HfZr3O8 in I-42m | DFT (r2SCAN) | total (electronic + ionic) dielectric constant 63.6